Computed values

YScAuAg in P4mm, #99 was studied in GGA-PBEsol, where its lowest ω$_{opt}$(Γ) (< 0 if imaginary) equals 73.97 cm⁻¹, its c-axis resistivity due to electron-phonon scattering at 300 K equals 45.64 μΩ-cm, its EPC constant λ equals 0.495 and its electron mean free path λ (300 K) equals 4.154 nm.

Within r²SCAN+rVV10, Rb$_{4}$Ga$_{2}$S$_{5}$ in P$\bar{1}$, #2 is found to have a ΔE$_{f}$ of -1.3 eV/atom.

Al$_{2}$SbAs in I$\bar{4}$2d, #122 was studied in r²SCAN and r²SCAN+rVV10, where its n (E ⊥ c) equals 3.060 and its n (E ∥ c) equals 3.060.

Within r²SCAN, CoRu$_{4}$Ir$_{4}$ in I4/mmm, #139 is found to have an abs(C$_{Q}$) for Ru of 24.0 MHz and a highest zero-field quadrupole resonance frequency of the Ru nuclei of 7.16 MHz.

Within r²SCAN+rVV10, Pt$_{2}$RhTe$_{6}$ in P$\bar{3}$1m, #162 is found to have a ħω_p of 4.04 eV, a Fermi velocity v$_{F}$ (rms) of 9.52 ×10⁵ m/s, a ρ$_{0λ}$ product of 30.0 ×10⁻¹⁶ Ω m², a minimum plasma frequency of 3.24 eV, a ħω_p (max) of 4.39 eV and a figure of merit ρλ along the optimal transport axis of 25.8 ×10⁻¹⁶ Ω m².

FeCoPt2Ni4 in P-4m2 was studied in PET-OMat-S (machine-learned potential), where its cell volume per atom equals 12 Å³ per atom.

Within r²SCAN, Sc$_{3}$PtGa$_{3}$Ge$_{2}$ in P$\bar{6}$2m, #189 is found to have a Ga 4p electron count per atom (filled states) of 2.3, a centroid of the occupied Ga 4p PDOS (E$_{F}$ = 0) of -4.49 eV, a Ge 4s electron count per atom (filled states) of 1.3, a centroid of the occupied Ge 4s PDOS (E$_{F}$ = 0) of -9.63 eV, a Ge 4p electron count per atom (filled states) of 3.1 and a centroid of the occupied Ge 4p PDOS (E$_{F}$ = 0) of -3.74 eV.

An ultrathin sheet of ErHCl (two layers, turned 180°, Cl over Cl) was studied in r²SCAN+D3(BJ), where its density of states within about 0.2 eV of the Fermi energy equals 2.080 states/eV per atom, its electron spin polarization in an energy window around E$_{F}$ equals -97.16 %, its highest spin moment of any atom equals 2.789 μB and its bilayer E$_{bind}$ per unit area equals 0.161 J m⁻².

Sc$_{4}$RhCu$_{3}$ in Pmmm, #47 was studied in r²SCAN, where its Sc 3d electron count per atom (filled states) equals 1.9, its centroid of the occupied Sc 3d PDOS (E$_{F}$ = 0) equals -2.10 eV, its Rh 4d electron count per atom (filled states) equals 8.4, its centroid of the occupied Rh 4d PDOS (E$_{F}$ = 0) equals -2.87 eV, its Cu 3d electron count per atom (filled states) equals 9.7 and its centroid of the occupied Cu 3d PDOS (E$_{F}$ = 0) equals -3.39 eV.

TaMoW$_{6}$ in Cmmm, #65 was studied in HSE (remark: doubtful), where its density of states within about 0.2 eV of the Fermi energy equals 0.355 states/eV per atom.

Within r²SCAN, CaLaPdSn$_{2}$ in C2/m, #12 is found to have an abs(C$_{Q}$) for La of 25.7 MHz, a highest zero-field quadrupole resonance frequency of the La nuclei of 5.50 MHz, a principal EFG component V$_{zz}$ at the Pd site of 6.44 ×10²¹ V/m², a η$_{Q}$(Pd) of 0.02, an abs(C$_{Q}$) for Pd of 103 MHz and a highest zero-field quadrupole resonance frequency of the Pd nuclei of 30.8 MHz.

A15 V3Ir in Pm-3n (at 300 K) was studied in r²SCAN, where its frequency at 50% cumulative lattice thermal conductivity equals 105 cm⁻¹ and its frequency at 90% cumulative lattice thermal conductivity equals 250 cm⁻¹.

Electrons in W2SeS3 in Pm was studied in r²SCAN with spin–orbit coupling (remark: The undoped crystal's own electrons and holes change the coefficient by 10 μV/K or more up to 10¹⁸ per cm³ at 900 K, and the second set's often at heavier doping and lower temperature too. Those values hang on the gap, and on giving electrons and holes the same relaxation time. r2SCAN usually makes a gap too narrow. HSE06 gives these bands a gap of 1.39 eV), where its maximum S²σ/τ at 300 K for abs(S) ≥ 100 μV/K equals 9.5 ×10¹⁰ W/(m K² s).

Nb vacancy in Cs5Nb2S4Cl9 in Immm was studied in r²SCAN+rVV10 with HSE06 band edges (remark: further charges may be stable), where its number of unpaired electrons (q = 0) equals 1, its number of unpaired electrons (q = -1) equals 0.00, its number of unpaired electrons (q = -2) equals 1 and its number of unpaired electrons (q = -3) equals 0.00.

Within r²SCAN+rVV10, Te2S in Pmc21 is found to have a net magnetic moment μ of 0.0 μB/atom.

C$_{8}$H$_{6}$N$_{2}$O$_{3}$S in P2$_{1}$2$_{1}$2$_{1}$, #19 was studied in r²SCAN+rVV10, where its distance between the nearest carbon and hydrogen atoms equals 1.08 Å, its distance between the nearest carbon and nitrogen atoms equals 1.15 Å, its distance between the nearest oxygen and nitrogen atoms equals 1.22 Å, its closest C–C contact distance equals 1.39 Å and its distance between the nearest oxygen and sulfur atoms equals 1.49 Å.

Within r²SCAN+rVV10 with HSE06 band edges, P2$_{1}$/c lanthanum disilicate (011) on a P6$_{3}$/mmc molybdenum disulfide (0001) substrate is found to have a VBO (La$_{2}$Si$_{2}$O$_{7}$ relative to MoS$_{2}$) of -0.198 eV and a CBO (La$_{2}$Si$_{2}$O$_{7}$ relative to MoS$_{2}$) of 5.30 eV.

Within r²SCAN with HSE06 band edges, P on Si's site in Ag6SiO4(SeO4) in I41/amd (in equilibrium with the phases into which the crystal would decompose) (remark: further charges may be stable) is found to have a defect formation energy at the valence band maximum (q = +1) of -0.20 eV.

MnTi$_{2}$Se$_{2}$S$_{2}$ in C2/m, #12 was studied in HSE, where its theoretical VBM–CBM gap equals 0.5 eV.

Within r²SCAN, NaLi$_{2}$PS$_{4}$ in I$\bar{4}$2m, #121 is found to have an energy above the hull (EAH) of 0.0 meV atom⁻¹, an E$_{coh}$ of 3.52 eV/atom and a theoretical density of 2.04 g/cm^3.

CsK$_{2}$NpO$_{5}$ in Immm, #71 was studied in r²SCAN, where its Np 5f electron count per atom (filled states) equals 3.5, its neptunium 5f band centre (filled states only, valence band top at zero) equals -1.98 eV, its O 2p electron count per atom (filled states) equals 4.7 and its oxygen 2p band centre (filled states only, valence band top at zero) equals -1.94 eV.

Within GGA-PBEsol, Ti$_{5}$GeSb$_{2}$ (101) in I4/mcm, #140 (4.6 Å film) is found to have a work function Φ of 4.3 eV.

Within r²SCAN+rVV10, $\mathrm{V_{Se}}$[0] (site 2 of 3) in PdNb$_{2}$Se$_{6}$ in C2/m, #12 (27-atom cell) is found to have a mean outward relaxation of the nearest neighbours around the defect of 0.005 Å and a greatest distance moved by any host atom of 0.274 Å.

Mg on Cu's site in Cu3SbSe3 in Pnma (site 8d at 0.1 0.05 0.23, in the growth that favours it most) was studied in r²SCAN with HSE06 band edges, where its formation energy with the Fermi level at midgap equals 0.99 eV.

Experimentally, ZnS (F-43m) has a bulk modulus of 77 GPa (zincblende, low-temperature limit), a shear modulus of 33 GPa (cubic, 293 K, polycrystal average from single-crystal data) and a Young's modulus of 74.5 GPa (Cleartran). Within HSE, sphalerite (ZnS) is found to have a K$_{HSE06}$ of 75 GPa, a shear modulus calculated with the HSE06 hybrid functional of 35 GPa and an elastic modulus E at the HSE06 level of 90 GPa.

Within optB86b-vdW, XeCl$_{4}$ in I4/m, #87 (at 4 GPa) is found to have a theoretical direct band gap of 1.454 eV.

Within r²SCAN+U, Ba$_{2}$Mn(PO$_{4}$)$_{2}$ in P2$_{1}$/c, #14 is found to have an average second-order on-site IFC of Ba atoms of 94 N/m, an average second-order on-site IFC of Mn atoms of 142 N/m, an average second-order on-site IFC of P atoms of 996 N/m and an average second-order on-site IFC of O atoms of 310 N/m.

Al2CTe in P41212 was studied in r²SCAN, where its ΔE$_{f}$ equals -0.3 eV/atom.

BaLa$_{5}$S$_{8}$ in I$\bar{4}$, #82 was studied in r²SCAN, where its optical reflectivity R at 450 nm equals 25 %, its optical reflectivity R at 550 nm equals 21 %, its optical reflectivity R at 633 nm equals 19 % and its optical reflectivity R at 650 nm equals 19 %.

$\mathrm{Mo_{S}}$[0] (next to 1 Re and 2 Ta) in a sheet of TaMoReS$_{6}$ (27-atom cell) was studied in r²SCAN+rVV10 (remark: doubtful), where its EA equals 4.8 eV.

Within HSE, CuGaAl (100) in P4/nmm, #129 (10.2 Å film) is found to have a theoretical VBM–CBM gap of 0.0 eV.

C$_{8}$H$_{10}$N$_{2}$O$_{2}$ in P2$_{1}$, #4 was studied in r²SCAN+rVV10, where its C 2p electron count per atom (filled states) equals 2.7, its carbon 2p band centre (filled states only, valence band top at zero) equals -4.91 eV, its H 1s electron count per atom (filled states) equals 0.6, its hydrogen 1s band centre (filled states only, valence band top at zero) equals -5.98 eV, its O 2p electron count per atom (filled states) equals 4.5 and its oxygen 2p band centre (filled states only, valence band top at zero) equals -3.89 eV.